Calculated properties

Calculations on the aluminum-strontium pair (AlZr–SrHf) in ordered Hf0.5Zr0.5O2 (Pc) (atomically ordered alloy) with PBE0 (remark: the host may rearrange around Al_Zr–Sr_Hf(-1)) yield a transition level ε(3−/−) measured from the VBM of 2.19 eV. With r2SCAN+U, we obtain for CrZrTaO6 (P42nm) a first moment of the normalized chromium partial phonon density of states of 303 cm-1, a first moment of the normalized zirconium partial phonon density of states of 213 cm-1, a first moment of the normalized tantalum partial phonon density of states of 169 cm-1 and a first moment of the normalized oxygen partial phonon density of states of 454 cm-1. With r2SCAN+rVV10, we obtain for C11H14ClNO (P-1) a volume of 8.9 Å³ per atom. Calculations on Ba3Au8Bi3 (C2/m) with r2SCAN+rVV10 yield an intraband plasma frequency of 2.97 eV, a √⟨v_F²⟩ of 5.09 ×10⁵ m/s, an electrical resistivity times electron MFP of 30.2 ×10⁻¹⁶ Ω m², a smallest intraband plasma frequency of 2.23 eV, a Drude plasma energy (maximum over directions) of 3.48 eV and a resistivity–mean free path product along the best axis of 21.7 ×10⁻¹⁶ Ω m². With r2SCAN+SOC, we obtain for negative charge carriers (e⁻) in Sr5Si2N6 (C2/c) a maximum S²σ/τ at room temperature of 2.7 ×10¹⁰ W/(m K² s) and a maximum S²σ/τ at 600 K of 6.5 ×10¹⁰ W/(m K² s). Calculations on C11H8IN3O2 (P-1) with r2SCAN+rVV10 shifted to the HSE06 gap yield a photon energy hν at the 1 per micron onset of direct absorption of 3.47 eV, a computed E_onset − Eg of 0.02 eV, a photon energy hν at the 10 per micron onset of direct absorption of 3.63 eV, an α_direct at λ = 589 nm of 0.00 per μm and an ideal solar cell efficiency for a 0.5 μm thick absorber with direct absorption only of 1.2 %. Calculations on the (100) face of La32GeN31 (Pm-3m) with DFT (r2SCAN) yield a surface energy σ of 0.57 J m⁻². Calculations on LiZnPO4 (I-4) (-0.5% uniaxial strain along [100]) with HSE06+BSE yield a lowest direct exciton binding energy of 1.257 eV, an optical gap (lowest bright exciton) of 5.891 eV and a refractive index at λ = 589 nm from the Bethe–Salpeter equation of 1.696. Calculations on negative charge carriers (e⁻) in SrSe2 (I4/mcm) with HSE06+SOC yield a maximum S²σ/τ at room temperature of 28 ×10¹⁰ W/(m K² s), a maximum S²σ/τ at 600 K of 87 ×10¹⁰ W/(m K² s) and a maximum S²σ/τ at 900 K of 140 ×10¹⁰ W/(m K² s). Calculations on LaTaAsO (P4/nmm) with DFT (PBEsol) yield a lowest zone-center optical phonon frequency (negative if imaginary) of 64.79 cm-1. Calculations on holes in La2Ta2O7F2 (C2/m) with HSE06+SOC yield a maximum S²σ/τ at room temperature of 13 ×10¹⁰ W/(m K² s), a maximum S²σ/τ at 600 K of 18 ×10¹⁰ W/(m K² s) and a maximum S²σ/τ at 900 K of 23 ×10¹⁰ W/(m K² s). With DFT (r2SCAN), we obtain for Ca3Si2As4 (P2_1/c) an ε_inf of 9.24, a lattice contribution to the permittivity ε_latt of 5.90, an optical refractive index of 3.04, a birefringence Δn of 0.206, a normal-incidence reflectivity from ε∞ of 0.255 and an electronic dipole polarizability of 37.5 Å³ per formula unit. Calculations on holes in ZnInAsTe (R3m) with HSE06+SOC yield a thermoelectric power at room temperature and a carrier density of 1e+18 cm⁻³ of 451 μV/K, a thermoelectric power at room temperature and a carrier density of 1e+19 cm⁻³ of 258 μV/K, a thermoelectric power at room temperature and a carrier density of 1e+20 cm⁻³ of 98 μV/K and a thermoelectric power at room temperature and a carrier density of 1e+21 cm⁻³ of 31 μV/K. Calculations on ScNb2Ru5B2 (Cmmm) with DFT (r2SCAN) yield a L* value of 80, an a* of 0.00, a b* coordinate in CIELAB colour space of 0.00 and a CIELAB chroma of 0.00. With DFT (PBE), we obtain for mercurous sulfate (P2/c) a formation energy per atom of -0.94 eV atom⁻¹. Measurements on it find a formation enthalpy of -743.09 kJ/mol (298 K). Calculations on IrIn6 (P4/mmm) with DFT (r2SCAN) yield a formation energy per atom of -0.08 eV atom⁻¹. With r2SCAN with HSE06 band edges, we obtain for a potassium vacancy (VK) in scheelite-type potassium periodate (reservoirs: phases into which the host would decompose) (remark: further charges may be stable) an E_form at the VBM (q = 0) of 2.46 eV and an E_form at the VBM (q = -1) of 4.27 eV. Calculations on CuCd2GaS4 (I-4) with PBEsol+U yield a conduction-band effective mass of 0.13 mₑ. With DFT (r2SCAN), we obtain for Er3GaS6 (Cmc21) a ⟨V_Bader⟩(Er) of 15.0 Å³, a ⟨V_Bader⟩(Ga) of 12.7 Å³ and a ⟨V_Bader⟩(S) of 27.4 Å³. With DFT (r2SCAN), we obtain for LiRa4Bi3O12 (Im-3m) a distance to the convex hull of 0.0 meV atom⁻¹, a crystal binding energy relative to isolated atoms of 4.36 eV atom⁻¹, a crystal density of 8.99 g/cm3 and a ΔHf (incl. SOC) of -1.874 eV atom⁻¹. Calculations on KTa2Co2BiSb2 (P3m1) (temperature: 300) with Boltzmann equation in PET-MAD, on a structure that the potential relaxed and DFT didn't yield a fractional contribution of the wave-like channel to κph at room temperature from the BTE using a machine-learning potential (MLP) of 2.00 %, a 4ph share of the total scattering rate of heat-carrying phonons at room temperature (phonon BTE with an ML potential) of 9.0 %, a MFP below which phonons contribute 50% of κ_lat at room temperature (ML potential, BTE) of 22.5 nm, a lattice thermal conductivity along the a axis at room temperature from the Boltzmann transport equation with a machine learning interatomic potential of 5.48 W/(m K), a b-axis lattice thermal conductivity at room temperature (machine-learned interatomic potential, phonon BTE) of 5.48 W/(m K) and a κL,c(300 K) from MLIP + phonon BTE of 1.18 W/(m K). With DFT (PBEsol), we obtain for Ba6Se3TeS2 (C2/m) a lowest zone-center optical phonon frequency (negative if imaginary) of 47.16 cm-1, an average high-frequency dielectric constant of 5.499 and a static refractive index n(0) averaged over directions of 2.345. Calculations on Li8LuScTi4Te13 (P3m1) (double counting: fixed, bands: r2scan, kelvin: 600) with r2SCAN+DMFT at 600 K with a fixed double counting, paramagnetic yield a DMFT gap in the paramagnetic phase of 0.0 eV, a maximum persistent local magnetic moment along one axis in the paramagnetic state (DMFT) of 0.73 μ_B and a largest equal-time local moment ⟨m_z²⟩^(1/2) from dynamical mean-field theory (DMFT) of 1.65 μ_B. Calculations on MgSiO3 (R32) with DFT (PBEsol) (remark: doubtful) yield a harmonic mean of the directional hole effective masses of 2.594 mₑ.